First-principles data

According to HSE06+SOC, holes in ScSbSe3 in R3m, no. 160 has a Seebeck coefficient at 900 K and a carrier concentration of 1e+18 cm⁻³ of 562 μV/K, a Seebeck coefficient at 900 K and a carrier concentration of 1e+19 cm⁻³ of 385 μV/K, a Seebeck coefficient at 900 K and a carrier concentration of 1e+20 cm⁻³ of 198 μV/K and a Seebeck coefficient at 900 K and a carrier concentration of 1e+21 cm⁻³ of 54 μV/K. At the DFT (r2SCAN) level, Sr3TaN3 in P63/m, no. 176 shows a nearest-neighbour Ta–N distance of 1.94 Å and a nearest-neighbour Sr–N distance of 2.58 Å. According to r2SCAN shifted to the HSE06 gap, Cs2TaF7 in C2/c, no. 15 has a n∞ of 1.52, a high-frequency dielectric constant of 2.30, a 589 nm refractive index of 1.53, a birefringence in the long-wavelength limit of 0.026, a birefringence at 589 nm of 0.027 and an Abbe number (νd) of 80. At the r2SCAN+U level, Pb2BiFeO6 in C2/m shows a hull distance of 90 meV per atom, a D_calc of 9.52 g/cm³ and a formation energy per atom including spin-orbit coupling of -1.168 eV/atom. At the DFT (r2SCAN) level, the (201) surface of Ca3V2O8 in C2/m shows a surface energy of 0.7 J/m2. At the TASK level, LiAlSiGeO6 in P2, no. 3 (biaxial ε∥ = +0.5%, (010) plane) shows a theoretical band gap of 7.0 eV. At the DFT (r2SCAN) level, Bi2S2Se in Immm, no. 71 shows a cell volume per atom of 30 A^3/atom. At the DFT (r2SCAN) level, Ir3Te4Se2 in C2/m, no. 12 shows an average interband contribution to Im(ε) in the 800–2500 nm range of 15. At the r2SCAN+rVV10 level, the SrPd2Bi2 (0 0 1) surface in P21/m, no. 11 (a half layer of Sr termination above Pd) shows a vacuum work function of 2.3 eV. According to DFT (r2SCAN), CuZrSe2 in P-3m1, no. 164 has a density of electronic states g(E) within roughly 0.2 eV on either side of the Fermi level of 0.421 states/eV per atom, a Fermi velocity averaged over the Fermi surface of 5.214 10⁵ m/s, a direction-averaged Drude plasma frequency of 4.153 eV, a ħω_p,ab of 4.944 eV, a Drude plasma energy ħω_p along the c axis of 1.694 eV and a directionally averaged resistivity–mean free path product of 16.18 10⁻¹⁶ Ω m². At the optB88-vdW level, TiCr2 in Fd-3m, no. 227 shows a formation energy from the elements of -0.1 eV/atom. According to DFT (r2SCAN), NbPdAuZn in P4mm, no. 99 has a Fermi-level DOS projected onto Nb 4d orbitals (per eV per Nb atom) of 1.12, a Fermi-level DOS projected onto Pd 4d orbitals (per eV per Pd atom) of 0.21, a Fermi-level DOS projected onto Au 5d orbitals (per eV per Au atom) of 0.12 and a Fermi-level DOS projected onto Zn 3d orbitals (per eV per Zn atom) of 0.006. At the r2SCAN+rVV10 level, P4/nmm BiOF(001) on Pa-3 PtAs2(100) shows a work of separation (WoS) of 0.480 J/m2, a shortest nearest-neighbor distance across the interface of 2.32 Å and an interface dipole barrier of -0.558 eV. According to r2SCAN+rVV10, alpha-TiNI in Pmmn has an elastic stiffness constant C11 of 180 GPa, an elastic stiffness constant C12 of 51.6 GPa, an elastic stiffness constant C13 of 12.3 GPa, an elastic stiffness constant C22 of 192 GPa, an elastic stiffness constant C23 of 14.4 GPa and an elastic stiffness constant C33 of 38.0 GPa. According to hybrid DFT (HSE06), Sn vacancy in BiSnSbO6 in P-31c has a double acceptor level (-1/-2) above Ev of 1.01 eV, a double acceptor level (-1/-2) below Ec of 2.43 eV, a transition level (-2/-4) above Ev of 1.03 eV and a transition level (-2/-4) below Ec of 2.42 eV. At the r2SCAN+rVV10 level, Pt2SeS3 in C2/m, no. 12 (temperature: 600 K) shows a lattice thermal conductivity along the a axis of 17 W/m-K, a lattice thermal conductivity κl in the b direction of 49 W/m-K and a phonon thermal conductivity parallel to c of 38 W/m-K.